Simulation summary

tetragonal Sc5ZrCu4 (space group P4/mmm, No. 123)
functional: r²SCAN
lowest E_f (antisite pair): 0.17 eV

orthorhombic KAlSb4 (space group Pnma, No. 62)
functional: r²SCAN+rVV10
lowest E_f (antisite pair): 1.34 eV